Calculated properties

* Sc3SiS2 in Immm: DFT (r2SCAN) product of λ and the phonons' mean square energy in r2SCAN, with any correction for spin-orbit coupling 208 meV², logarithmic mean energy of the phonons that couple in r2SCAN, with any correction for spin-orbit coupling 26.8 meV